amorphous silicon boron barium oxynitride (Si0.59B0.25Ba0.16O0.605N0.74) | r2SCAN+rVV10 (remark: a learned potential made the glass) | mean bond length: 1.997 Å | formation energy: -1.857 eV/atom